Computed values

We ran r2SCAN+DMFT at 600 K with U = 9.2 eV, paramagnetic on SrRuO4 (I41/a) (u: 9.2, double counting: following, bands: r2scan, kelvin: 600) and found that its paramagnet's largest lasting local moment along one axis by DMFT is 1.30 μB and its largest instantaneous local moment along one axis by DMFT is 1.97 μB.